Calculated properties

| compound | space group | functional | result |
|---|---|---|---|
| C8H9BrN2O4 | P-1, #2 | r²SCAN+rVV10 | unit cell volume (48 atoms) 480.5 Å³ |
| K2ThO3 | C2/m, #12 | DFT-r2SCAN | unit cell volume 446.2 Å³; number of formula units Z 4; volume per atom 18.59 Å³ |
| wurtzite gallium monophosphide | P6_3mc, #186 | DFT-PBE | cell volume V (4 atoms) 83.45 Å³; volume per atom 20.86 Å³ |
| Rb2MgCdI6 | Fm-3m, #225 | r²SCAN+rVV10 | cell volume V 1594 Å³; number of atoms in the cell 40 |
| Ti2InAl | P4/mmm, #123 | PET-OMat-S (machine-learned potential) | unit cell volume 70.99 Å³; number of atoms in the cell 4; volume per atom 17.75 Å³ |
| caesium nickel chloride (CsNiCl3) | P6_3/mmc, #194 | r²SCAN+U+rVV10 | conventional cell volume (10 atoms) 259.2 Å³; volume per atom 25.92 Å³ |
| RhB | P-6m2 | DFT-r2SCAN | unit-cell volume 20.78 Å³; number of atoms in the cell 2 |
| Hf2Ta2CN2 | Imm2, #44 | PET-OMat-S (machine-learned potential) | unit-cell volume (Z = 2) 179.4 Å³ |
| MgZn3Ga2 | Immm, #71 | DFT-r2SCAN | volume of the conventional unit cell 404.2 Å³; number of formula units Z 4 |
| PtFeNi6 | Fm-3m | DFT-PBEsol | cell volume 357.9 Å³; number of formula units Z 4 |
| Ga2PAs | P4/mmm, #123 | vdW-DF3-opt2 | unit cell volume (4 atoms) 72.28 Å³; volume per atom 18.07 Å³ |
| Na3VO3Se | R3c, #161 | DFT-r2SCAN | unit cell volume (hexagonal axes) 796.3 Å³; number of atoms in the cell 48 |
| Cr3BeP2 | Pmc2_1, #26 | DFT-r2SCAN | unit cell volume 144.0 Å³; number of formula units Z 2 |
| Rb2KNi3F9 | P4/mmm, #123 | PBE+U | volume of the unit cell 208.4 Å³; number of formula units Z 1 |
| chalcopyrite AISe | I-42d, #122 | WC | volume of the unit cell (16 atoms) 447.8 Å³ |
| MgNiF4 | Cmmm | DFT-PBE | cell volume V 137.1 Å³; number of atoms in the cell 12 |
| LaTiTaO6 | P-31c, #163 | DFT-r2SCAN | unit cell volume 243.5 Å³; number of formula units Z 2; volume per atom 13.53 Å³ |
| Mg4VO5 | R-3m, #166 | DFT-r2SCAN | unit cell volume (hexagonal axes, Z = 3) 281.7 Å³; volume per atom 9.390 Å³ |
| tetragonal SrTiO3 | I4/mcm | AM05 | unit cell volume (20 atoms) 237.6 Å³ |
| NaLaO2 | I41/amd | MACE-MPA-0 (machine-learned potential) | cell volume V 265.5 Å³; number of formula units Z 4; volume per atom 16.59 Å³ |
| VNiPt2 | I4/mmm | DFT-r2SCAN | volume of the conventional unit cell 108.0 Å³; number of formula units Z 2; volume per atom 13.50 Å³ |
| CrTiOCl7 | Imm2, #44 | DFT-PBE | volume of the unit cell (40 atoms) 1650 Å³ |
| PtSnGe | R-3m, #166 | DFT-r2SCAN | volume of the unit cell (hexagonal axes) 378.5 Å³; number of formula units Z 6 |
| YHfC2 | R-3m, #166 | DFT-PBE | unit cell volume (hexagonal axes, Z = 3) 171.2 Å³ |